Simulation summary

orthorhombic Ba4InO (No. 63)
functional: Meep, on r2SCAN+rVV10
365 nm extinction ratio as a wire-grid polarizer: 15.6 dB
transmission of the wire grid at 365 nm: 61 %

CsCl-type LaCd
functional: Meep, on r2SCAN
365 nm extinction ratio as a wire-grid polarizer: 17.2 dB
transmission of the wire grid at 365 nm: 61 %

monoclinic Y6Ir2O (No. 12)
functional: Meep, on r2SCAN
365 nm extinction ratio as a wire-grid polarizer: 23.1 dB
transmission of the wire grid at 365 nm: 65 %